r2SCAN+rVV10 gives RuTlOCl4 (space group C2/m) a magnetic moment of 0.0 μ_B/atom. HISS gives UGeSe (space group I4/mmm) (uniaxial strain ∥ [001]: +1.5%) a magnetic moment of 0.8 μ_B/atom.